NiCr2Te6 (No. 162) was studied in r2SCAN+rVV10, where its layer exfoliation energy equals 22.9 meV Å⁻², its energy of exfoliation equals 100 meV atom⁻¹, its interlayer binding energy without relaxation of the isolated layer equals 33.3 meV Å⁻², its interlayer binding energy for an energetically more favourable stacking equals 24.6 meV Å⁻² and its monolayer DOS at EF equals 0.25 per eV per atom.
Within r2SCAN+D4, Ta2Nb3O11Cl2 (No. 38) is found to have a layer exfoliation energy of 9.2 meV Å⁻².
Within r2SCAN+rVV10, NaH2PO2 (No. 12) is found to have a layer exfoliation energy of 8.3 meV Å⁻², an energy of exfoliation of 25 meV atom⁻¹, an IE (monolayer) of 6.63 eV, an E_vac − E_CBM (monolayer) of 0.76 eV and a layer thickness z_max − z_min from atomic coordinates of 5.20 Å.
Within r2SCAN+rVV10, silver(I) triflate (No. 148) is found to have a layer exfoliation energy of 9.3 meV Å⁻², an energy of exfoliation of 12 meV atom⁻¹, an IE (monolayer) of 6.86 eV and an E_vac − E_CBM (monolayer) of 3.53 eV.
ZnS2O6Cl2 (No. 147) was studied in r2SCAN+rVV10, where its layer exfoliation energy equals 7.1 meV Å⁻², its energy of exfoliation equals 13 meV atom⁻¹, its IE (monolayer) equals 7.84 eV and its E_vac − E_CBM (monolayer) equals 2.97 eV.
Within r2SCAN+U+rVV10, CrIrBr6 (No. 5) is found to have a layer exfoliation energy of 14.3 meV Å⁻², an energy of exfoliation of 62 meV atom⁻¹ and an IE (monolayer) of 6.34 eV.